Computed values

* Pd2Zr2Hf (P4/nmm), (001) surface plane, slab: large: r2SCAN Ead of H using r²SCAN -0.27 eV